CdGaON in Pca21, hydrogen interstitial
functional: HSE06 hybrid DFT
(1+/0) defect level above the top of the valence band: 1.63 eV
(1+/0) defect level below the bottom of the conduction band: 0.02 eV

V3W3N4 in P4mm, neutral vacant nitrogen site (site 1 of 4), pure-element reservoirs, 40-atom supercell
functional: GGA-PBEsol
formation energy: 1.9 eV

KFeAlH6 in P312
functional: r2SCAN meta-GGA
density of states effective mass for electrons: 2.4 m_e
conduction-band effective DOS at 300 K: 9.2e+19 cm^-3
energy distance from the lowest conduction band to the next: 1.54 eV
hole effective mass mh*: 12 m_e
valence band DOS mass: 18 m_e
hole effective density of states (Nv) at 300 K: 1.9e+21 cm^-3

Ag5CuF8 in I-4
functional: r2SCAN+U
net spin moment: 0.1 μ_B/atom

CsCrSnCl6 in P312
functional: r2SCAN+U+rVV10
density of states effective mass for electrons: 11 m_e
conduction-band effective DOS at 300 K: 8.8e+20 cm^-3
energy offset of the next same-spin conduction band: 0.01 eV
valence band DOS mass: 20 m_e
hole effective density of states (Nv) at 300 K: 2.2e+21 cm^-3
energy separation to the next valence band of the same spin: 0.06 eV

Ba4Co3NbO12 in P1
functional: r2SCAN+U and PBEsol+U
total (electronic + ionic) dielectric constant: 24

Zr2ZnSi2As2 in P-4m2, spin-orbit: if heavy
functional: r2SCAN meta-GGA
phonon-limited resistivity at 300 K along the most conductive direction (r2SCAN, with any spin-orbit correction): 16.11 uOhm cm
ρ_max/ρ_min over directions (r2SCAN, SOC-corrected where applicable): 5.08
r2SCAN Ziman electron-phonon resistivity at 77 K, SOC-corrected where applicable: 2.05 uOhm cm
phonon-limited TCR at 300 K (r2SCAN, including any SOC correction): 0.403 % per K
r2SCAN Drude scattering time τ of electrons at 300 K, including any SOC correction: 21.2 fs
bare plasma frequency from the r2SCAN functional, after any correction for spin-orbit effects: 3.23 eV

HgHBr in P1, on the lattice of HgHI
functional: optB88-vdW
calculated band gap: 1.9 eV

InGaAs2(110) contacted by Nb
functional: r2SCAN meta-GGA
areal energy density of the interface: 0.25 J m-2

La2AgSi in Amm2
functional: r2SCAN meta-GGA
density of states at the Fermi level: 0.64 per eV per atom

MgZn2P2 in P-3m1
functional: HSE06 with spin-orbit coupling where it matters, averaged at 300 K
average effective mass of holes with the HSE06 hybrid functional: 0.81 m_e

SiSe2 in I-42d
functional: HSE06 hybrid DFT
formation energy from the elements: -0.5 eV atom⁻¹
measured: SiSe2 (phase not stated): formation enthalpy -177.6 kJ/mol, or -0.6136 eV/atom (single crystal, 298.15 K, fluorine combustion calorimetry)

Sr3Ti2VO9 in C2/m
functional: r2SCAN+U
V–O nearest-neighbor distance: 1.85 Å
Ti–O nearest-neighbor distance: 1.93 Å
Sr–O nearest-neighbor distance: 2.71 Å

(110) Ta2MoO6 surface in C2/m, terminated by O over O and Ta, from the bulk band edges
functional: r2SCAN meta-GGA
surface ionization potential (IP): 4.6 eV

Sr2IrPtSn4 in Amm2
functional: r2SCAN meta-GGA
ρλ along the worst axis: 24.6 ×10⁻¹⁶ Ω m²

Cu6As4S9 in P1, Se on As's site, site 1a at 0.87 0.29 0.37
functional: r2SCAN with HSE06 band edges
remark: further charges may be stable
(0/1-) defect level above the top of the valence band: 0.10 eV
(0/1-) defect level below the bottom of the conduction band: 1.01 eV

CaSi2B2O8 in Pnma
functional: r2SCAN meta-GGA
second-order elastic constant C11: 148 GPa
second-order elastic constant C12: 79.7 GPa
second-order elastic constant C13: 62.3 GPa
second-order elastic constant C22: 237 GPa
second-order elastic constant C23: 60.6 GPa
second-order elastic constant C33: 230 GPa

InGeTe3 in R-3, holes
functional: HSE06 + SOC
thermopower S with 1e+18 carriers/cm³ at 300 K: 418 μV K⁻¹
thermopower S with 1e+19 carriers/cm³ at 300 K: 229 μV K⁻¹
thermopower S with 1e+20 carriers/cm³ at 300 K: 98 μV K⁻¹
thermopower S with 1e+21 carriers/cm³ at 300 K: 49 μV K⁻¹

BaBPO5 in P3221
functional: r2SCAN meta-GGA
mean Ba on-site force constant: 101 N/m
mean B on-site force constant: 479 N/m
mean P on-site force constant: 1035 N/m
mean O on-site force constant: 370 N/m

(11-20) Zr3N4 surface in R-3m, film 6.8 angstroms in thickness
functional: HISS
remark: doubtful: it includes the strain energy of another functional's geometry
surface energy per unit area: 2.2 J m-2

SrSiO3 in P-1
functional: r2SCAN meta-GGA
electron Fröhlich coupling constant: 2.88
polaron binding energy for electrons: 156 meV
electron-polaron mass m_pol: 0.88 m_e
valence-band Fröhlich constant: 9.34
⟨ħω_LO⟩: 52 meV

Nb14FePt in P4/mmm, neutral vacant niobium site (site 3 of 5), 32 atoms per supercell
functional: r2SCAN+rVV10
DOS within ~0.4 eV of EF: 0.789 states/eV per atom

V2Pd5Au in I4/mmm
functional: SevenNet-0 (machine-learned potential)
remark: not the ground state
formation energy from the elements: -0.2 eV atom⁻¹

CaAl12O19 in P63/mmc, electrons
functional: r2SCAN + SOC
thermopower S with 1e+18 carriers/cm³ at 900 K: -539 μV K⁻¹
thermopower S with 1e+19 carriers/cm³ at 900 K: -342 μV K⁻¹
thermopower S with 1e+20 carriers/cm³ at 900 K: -156 μV K⁻¹